Computed values

According to PET-MAD-S 1.6 (machine-learned potential), cubic SrF2 (Fm-3m) has a unit cell volume (12 atoms) of 194.6 Å³ and a volume per atom of 16.22 Å³.

At the DFT (PBE) level, GaAl2PAs2 (P3m1) shows a unit-cell volume of 136.0 Å³ and a number of formula units Z of 1.

At the hybrid DFT (HSE06) level, Al2BP3 (Imm2) shows a volume of the unit cell (Z = 2) of 206.2 Å³.

According to DFT (r2SCAN), Sc3Al (Pm-3m) has a unit cell volume of 86.71 Å³ and a number of atoms in the cell of 4.